DFT results

delta-GaSe (#186), I incorporated on the Se sublattice (I(Se)), 2a site at (0, 0, 0.36); r²SCAN+rVV10 with HSE06 band edges; ZPL energy for hole capture by the 0 charge state 1.27 eV; Franck–Condon shift for hole capture at charge 0 0.71 eV; ⟨ħω⟩ (h⁺ capture, initial q = 0) 15 meV; lower bound on the Huang–Rhys factor S for hole capture in charge state 0 47.0; crossing-point barrier for nonradiative multiphonon hole capture by the center in charge state 0 0.11 eV; PL peak position for radiative hole capture by the 0 charge state 0.57 eV
Ti7VCN7 (R3m), As substituting for N (site 5 of 7), 14.3% As; PBEsol; density of states N(E) averaged over approximately EF ± 0.4 eV 0.501 states/eV per atom
Au3Al (#12); r2SCAN; perceptual lightness L* 83; CIE 1976 a* coordinate 4; CIE 1976 b* coordinate 3; chroma in the CIE L*a*b* colour space 5
BiRhO3 (#12); r²SCAN shifted to the HSE06 gap; calculated energy difference ΔE (absorption onset minus band gap) 0.69 eV; direct absorption edge (α = 10 μm⁻¹) 2.37 eV; linear absorption coefficient (direct transitions, 589 nm) 0.00 per μm; η_max of an ideal 0.5 μm thick solar cell (direct transitions only) 10.8 %
SrHf(PO4)2 (#12); r2SCAN; stiffness matrix element C44 59.8 GPa; stiffness matrix element C55 38.2 GPa; stiffness matrix element C66 42.9 GPa; stiffness matrix element C15 -16.0 GPa; stiffness matrix element C25 -23.7 GPa; stiffness matrix element C35 -9.8 GPa
MgHf4Ir5 (P4/mmm); r2SCAN; average Bader volume per Mg atom 5.2 Å^3; average Bader volume per Hf atom 12.1 Å^3; average Bader volume per Ir atom 23.2 Å^3
MgCo2Ge2 (#139); r2SCAN; hyperbolic bandwidth 0.00 eV; average interband contribution to Im(ε) in the 800–2500 nm range 27
Sc3Ni2Zn3 (#189); r2SCAN; ρ(300 K) for 8 nm × 8 nm wire (r2SCAN, SOC-corrected where applicable) 36.5 μΩ cm; r2SCAN Drude scattering time τ of electrons at 300 K, including any SOC correction 7.2 fs; Ziman resistivity ρe-ph at T = 77 K (r²SCAN plus SOC correction, if any) 8.03 μΩ cm; unscreened plasma frequency (r2SCAN, spin-orbit corrected where applicable) 3.76 eV; phonon-limited (1/ρ)(dρ/dT) at T = 300 K 0.359 % per K; resistivity along the most resistive direction divided by that along the least resistive (r²SCAN, any spin-orbit correction included) 2.09
RbCl2F (#123), uniaxial ε_[100] = +1%, ε⊥ = 0; HSE06; softest optical mode frequency at q = 0 (negative if unstable) 56.96 cm-1
vacancy-ordered double perovskite Cs2ZrCl6, conduction-band electrons; HSE06 + spin-orbit coupling; maximum PF/τ at 300 K 22 ×10¹⁰ W/(m K² s); maximum PF/τ at 600 K 26 ×10¹⁰ W/(m K² s); maximum PF/τ at 900 K 26 ×10¹⁰ W/(m K² s)
Ti2W10Al3Cu (Fmm2); r2SCAN; density of states N(E) averaged over approximately EF ± 0.4 eV 0.744 states/eV per atom
Cs2NaTiCl6 (#225), pressure: 3 GPa; SOGGA11; mean atomic volume 31.7 Å³/atom
TaFeRuIr (#47); r2SCAN (remark: metallic, and in good metals electrons carry most of the heat); B/G ratio 2.46; longitudinal wave velocity 5.05 km/s; shear wave velocity 2.59 km/s; average sound speed v_avg 2.91 km/s; characteristic Debye temperature Θ 356 K; amorphous limit of the lattice thermal conductivity 0.96 W/(m K)
HfSn2 (#180); r2SCAN; calculated electronic band gap 0.00 eV
Ba2NdRuO6 (#12), 99Ru Mössbauer spectrum; r2SCAN; δIS (Ru, rel. to Ru metal) 0.09 mm/s; signed quadrupole coupling constant (QCC) of Ru 0.02 mm/s; zz component of the Ru electric-field-gradient tensor in its principal axis system 0.26 ×10²¹ V/m²; Ru-site field-gradient asymmetry parameter 0.12
RbMgPuSe3 (#63); r²SCAN+rVV10 shifted to the HSE06 gap; calculated energy difference ΔE (absorption onset minus band gap) 0.16 eV; direct absorption edge (α = 10 μm⁻¹) 3.99 eV; linear absorption coefficient (direct transitions, 589 nm) 0.00 per μm; η_max of an ideal 0.5 μm thick solar cell (direct transitions only) 3.6 %
La2PtAgZn (#11); r2SCAN; N(EF) 0.75 per eV per atom
Ni5CuSb2 (R-3m); r2SCAN; calculated density 9.742 g cm⁻³; mean nearest-neighbour distance 2.536 Å; lattice constant a 4.163 Å; c-axis length 20.46 Å; ⟨d⟩ from the Sb site to its 8 NNs 2.553 Å
Na2MnBr2Cl2 (#65); r²SCAN+U+rVV10; zz component of the Na electric-field-gradient tensor in its principal axis system 0.28 ×10²¹ V/m²; Na-site field-gradient asymmetry parameter 0.60; absolute value of eQV_zz/h at the sodium nucleus 0.706 MHz; Na NQR frequency ν_NQR (highest line) 0.373 MHz; zz component of the Mn electric-field-gradient tensor in its principal axis system -0.55 ×10²¹ V/m²; Mn-site field-gradient asymmetry parameter 0.64
TiS2 (0001) (P-3m1) with a SiO2 (101) (P41212) overlayer; r²SCAN+rVV10; work of separation W_sep 0.890 J/m2; shortest distance across the interface 1.64 Å; interface dipole potential 1.56 eV
K2PdS2 (Immm), at 300 K; r2SCAN; lattice thermal conductivity along the a axis 7.0 W/(m K); lattice thermal conductivity along the b axis 1.9 W/(m K); κph ∥ c 1.9 W/(m K)
LuRhSn (#189), 119Sn Mössbauer spectrum; r2SCAN; Sn Mössbauer isomer shift with respect to CaSnO3 or SnO2 1.65 mm/s; ΔEQ(Sn) -0.93 mm/s; zz component of the Sn electric-field-gradient tensor in its principal axis system 9.83 ×10²¹ V/m²; Sn-site field-gradient asymmetry parameter 0.97
BiSbO3 (#33); PBEsol; mean electronic dielectric constant ε∞ 5.702; directionally averaged long-wavelength refractive index 2.388
Ba5GaAl5 (P-6m2); r2SCAN; resistivity–mean free path product along the worst axis 43.9 ×10⁻¹⁶ Ω m²; transport spin polarization Pt 1 %
MnScO3 (P63cm); r²SCAN+U; rms displacement of Mn along c at 298 K 0.053 Å; Mn RMS displacement ⊥ c at 298 K 0.072 Å; rms displacement of Sc along c at 298 K 0.065 Å; Sc RMS displacement ⊥ c at 298 K 0.064 Å; rms displacement of O along c at 298 K 0.066 Å; O RMS displacement ⊥ c at 298 K 0.075 Å
MgI2/ZrS2 van der Waals heterostructure; r²SCAN+rVV10; interface binding energy 11.0 meV/Å²; interlayer distance d 3.53 Å; interface dipole energy -0.129 eV
PtZnBi (#216); r2SCAN (remark: metallic, and in good metals electrons carry most of the heat); B/G ratio 4.59; longitudinal wave velocity 3.35 km/s; shear wave velocity 1.37 km/s; average sound speed v_avg 1.56 km/s; characteristic Debye temperature Θ 167 K; amorphous limit of the lattice thermal conductivity 0.44 W/(m K)
Ti3NbAs2 (#26); r2SCAN; mean atomic volume 16.1 Å³/atom
amorphous Si3N4, P on Si's site, mean over sites; HSE06 (remark: this method failed its lab check in oxides; a learned potential made the glass); E(−/0) - E_VBM 2.69 eV; E_CBM - E(−/0) 1.52 eV; E(−/+) - E_VBM 2.70 eV; E_CBM - E(−/+) 1.51 eV
VTe2 (R3m); HSE06+D3(BJ); net spin moment 0.33 μB per atom
Li2Sr2PAs (#187), keeping the Li2Ba2PAs lattice; CAM-B3LYP; calculated electronic band gap 3.97 eV
KAuCl4 (#14); r²SCAN+rVV10; B0 16 GPa